DFT results

DFT (LDA) gives monoclinic scandium lead bismuth oxide ScPb2BiO6 in P21/c a calculated largest Eg near the Fermi energy of 1.238 eV and a calculated energy gap between occupied and unoccupied states of 1.238 eV.
DFT-PBEsol predicts that monoclinic trilithium hexafluorovanadate (Li3VF6) in C2/c (remark: doubtful) has a calculated largest Eg near the Fermi energy of 0.953 eV.